DFT results

1. Ti2O(01-11) (P-3m1)/NdGa2(10-11) (P6/mmm): r2SCAN+rVV10 interfacial work of separation 2.67 J m-2, shortest nearest-neighbor distance across the interface 2.58 Å, junction contact potential -0.292 eV
2. C14H14O4 [P-1]: r2SCAN+rVV10 enthalpy of formation -0.24 eV/atom
3. ThRuSi3 [I4mm]: r²SCAN plasma frequency ωp 3.74 eV, root mean square (RMS) electron velocity on the Fermi surface 5.43 ×10⁵ m/s, resistivity–mean free path product (ρλ) 19.8 ×10⁻¹⁶ Ω m², ωp,min 3.56 eV, largest principal plasma frequency 4.08 eV, ρλ along the most favorable axis 16.4 ×10⁻¹⁶ Ω m²
4. HfSrGeO5 [C2/c], hole-type charge carriers: r2SCAN + SOC thermoelectric power at 900 K and a carrier density of 1e+18 cm⁻³ 772 uV/K, thermoelectric power at 900 K and a carrier density of 1e+19 cm⁻³ 574 uV/K, thermoelectric power at 900 K and a carrier density of 1e+20 cm⁻³ 375 uV/K, thermoelectric power at 900 K and a carrier density of 1e+21 cm⁻³ 177 uV/K
5. trigonal Se [P3121]: r2SCAN and r2SCAN+rVV10 largest electro-optic tensor element rij 11.3 pm/V, largest product of the cubed refractive index and the Pockels coefficient 301 pm/V, max. EO figure of merit n³r/εr (εr parallel to the field) 30.3 pm/V
6. La2OSe2 [Pnma]: r2SCAN+rVV10 highest lattice vibrational frequency 451 cm⁻¹, maximum longitudinal phonon frequency at the Gamma point 451 cm⁻¹, phonon band centre 167 cm⁻¹, Debye temp. (from avg. phonon frequency) 321 K, widest gap in the phonon density of states 72 cm⁻¹, vibrational zero-point energy 31.1 meV per atom
7. CaZnSiO4·H2O [Cc]: r²SCAN (remark: signs depend on the cell's orientation) r23 1.04 pm/V, r51 -0.82 pm/V, r11 -0.78 pm/V, r13 -0.70 pm/V, r42 0.64 pm/V, r62 -0.46 pm/V
8. LaMn2Ir3 [P6/mmm]: r²SCAN Fermi-level density of states 0.57 per eV per atom
9. Co3La6Ca [P21/m]: r²SCAN E_above_hull 112 meV per atom, crystal binding energy relative to isolated atoms 3.93 eV/atom, mass per unit volume 5.57 g/cm3
10. GaTa4GeC2 [P-6m2]: GGA-PBEsol DOS near EF (about ±0.2 eV) 0.368 states/eV per atom
11. Ru3TaZr2 [Cmmm]: r²SCAN plasma frequency ωp 4.77 eV, root mean square (RMS) electron velocity on the Fermi surface 5.31 ×10⁵ m/s, resistivity–mean free path product (ρλ) 12.6 ×10⁻¹⁶ Ω m², ωp,min 4.27 eV, largest principal plasma frequency 5.03 eV, ρλ along the most favorable axis 11.3 ×10⁻¹⁶ Ω m²
12. C8H2Cu2O6 [R-3]: r2SCAN+rVV10 atomic volume 22.2 Å³ per atom
13. melt-quenched amorphous zirconium hafnium oxynitride (Hf/(Zr+Hf) = 0.38, N/(N+O) = 0.38): r2SCAN+rVV10 (remark: a learned potential made the glass; this method failed its lab check; its conductivities tend to be low) Allen-Feldman thermal conductivity at 100 K 0.437 W m⁻¹ K⁻¹, Allen-Feldman thermal conductivity at 150 K 0.612 W m⁻¹ K⁻¹, Allen-Feldman thermal conductivity at 200 K 0.743 W m⁻¹ K⁻¹, Allen-Feldman thermal conductivity at 250 K 0.836 W m⁻¹ K⁻¹, Allen-Feldman thermal conductivity at 400 K 0.984 W m⁻¹ K⁻¹, Allen-Feldman thermal conductivity at 500 K 1.03 W m⁻¹ K⁻¹
14. Hf3Co2Pd13Sn2 [C2/m], double counting: fixed, bands: pbesol, kelvin: 600: PBEsol+DMFT at 600 K with a fixed double counting share of the density of states projected onto magnetic ions at the poorer gap edge in dynamical mean-field theory (0 if there is no gap or a wide band sets it) 0.00 %
15. Cu3Sr2O4Br2 [I4/mmm]: PBEsol+U (remark: without LO-TO splitting) maximum zone-center phonon frequency (no LO-TO splitting) 599 cm⁻¹
16. PdNiP [P4/nmm]: r²SCAN 450 nm reflectance 40 %, 550 nm reflectance 42 %, 633 nm reflectance 39 %, 650 nm reflectance 39 %
17. AgSiAs [R3m]: GGA-PBEsol C13 27.42 GPa, C33 246.7 GPa, C44 6.69 GPa, polycrystalline Poisson's ratio ν (Hill average) 0.325
18. Mn3Si [I4/mmm]: r²SCAN lightness in the CIE L*a*b* color space 78, a* (CIELAB colour) 0.00, yellowness (b*) 2, metric chroma C*ab 2
19. NbP2O7 [Pca21]: HSE calculated minimum direct energy gap 1.82 eV
20. SnBaNa2Te4 [I-42m]: HSE calculated minimum direct energy gap 1.13 eV, calculated Eg^SOC 1.13 eV, calculated smallest same-k valence-to-conduction gap with SOC 1.13 eV
21. Ca2NCl [R-3m]: PET-OMat-S+D3(BJ) (machine-learned potential) enthalpy of formation -1.83 eV/atom
22. Bi2TiY6 [P-62m]: r2SCAN+rVV10 (remark: metallic, and in good metals electrons carry most of the heat) ratio of bulk to shear moduli (K/G) 1.69, longitudinal sound velocity 3.98 km/s, shear-wave speed cs 2.29 km/s, Debye velocity 2.54 km/s, θ_Debye 245 K, κ_min 0.50 W m⁻¹ K⁻¹
23. InSbS [Pm]: rev-vdW-DF2 atomic volume 30.7 Å³ per atom
24. HfCu2P2 [P-3m1]: HSE (remark: doubtful: it includes the strain energy of another functional's geometry) enthalpy of formation -0.72 eV/atom
25. Cu2YSi2 [I4/mmm]: r²SCAN average net Bader charge per Y atom 1.70 e, average net Bader charge per Cu atom -0.33 e, average net Bader charge per Si atom -0.52 e
26. Au2Ni5Sb [I4/mmm]: MACE-MPA-0 (machine-learned potential) softest optical mode frequency at q = 0 (negative if unstable) 69.14 cm⁻¹
27. C8H11N3O4Zn [P-1]: r2SCAN+rVV10 atomic volume 9.2 Å³ per atom
28. In4LiCl5 [I4/m]: r2SCAN+rVV10 electron DOS effective mass 0.29 m₀, Nc at 300 K 3.8e+18 cm^-3, energy of the next conduction band above the lowest one 0.78 eV, hole effective mass mp* 1.7 m₀, density of states effective mass of holes 4.2 m₀, effective density of states for holes at T = 300 K 2.1e+20 cm^-3
29. (001)-oriented orthorhombic CrBiO3 surface, outermost layer 2 O, subsurface O: r2SCAN+U local moment on the chromium atoms nearest the surface 2.27 μ_B
30. GaV6As [P4/mmm]: r2SCAN+rVV10 enthalpy of formation -0.25 eV/atom
31. Mn8Ca8GeSi7O32 [Cm]: HSE enthalpy of formation -2.74 eV/atom
32. Ir2S3 [Pbcn], substitutional As impurity at the S site (As_S), site 8d at 0.15 0.11 0.39, in the growth that favours it most: r2SCAN with HSE06 band edges defect formation enthalpy with the Fermi energy at midgap 1.09 eV